DFT results

Within HSE06 with spin-orbit coupling, PbBiAuS3 (R3m) is found to have a share of the conduction edge's spins on one axis in HSE06 of 50 %, a spin splitting at the conduction edge in HSE06 of 3 meV, a band gap with spin-orbit coupling in HSE06 of 0.72 eV, a spin splitting at the valence edge in HSE06 of 78 meV, a linear coefficient of the conduction edge's spin splitting in HSE06 of 0.28 eV Å and an overall share of the conduction edge's spins on one axis in HSE06 of 50 %.